First-principles data

Task: estimate the DFT (r2SCAN) result for the Ba4SbTe2Br (100) surface (I4/mmm) (6.9 Å thin film).
Answer: surface ionization energy 3.4 eV

Task: estimate the hybrid DFT (HSE06) result for the Sr6Sc2Al4O15 (100) surface (C2) (terminated by O over O and SrScO, from the bulk band edges).
Answer: surface ionization energy 7.0 eV

Task: estimate the vdW-DF2 result for a sheet of Y2GeCl2 (R-3m) (2 layers).
Answer: surface ionization energy 4.8 eV

Task: estimate the DFT (r2SCAN) result for the 8H-carborundum (11-20) surface (P6_3mc) (terminated by SiC over SiC, from the bulk band edges).
Answer: surface ionization energy 6.1 eV
When SiC (cubic, F-43m) is measured, the surface ionisation energy is 7 eV (photoemission threshold).

Task: estimate the hybrid DFT (HSE06) result for the ZnGaON (110) surface (Pca2_1) (terminated by ZnO over ZnO, from the bulk band edges).
Answer: surface ionization energy 6.5 eV

Q: What does hybrid DFT (HSE06) give for the (001) surface of BiAs3S6 (P21/m) (ending in S over As, S and As, from the bulk band edges)?
A: The surface ionization energy is 5.7 eV.

Task: estimate the hybrid DFT (HSE06) result for the TiTaO4 (310) surface (I4_1md) (terminated by 2 O over 2 O, TiTa and 2 O, from the bulk band edges).
Answer: surface ionization energy 5.6 eV

Q: What does hybrid DFT (HSE06) give for the BaIn2P2 (10-11) surface (P6_3/mmc) (terminated by half a layer of BaIn2 over In, from the bulk band edges)?
A: The surface ionization energy is 2.5 eV.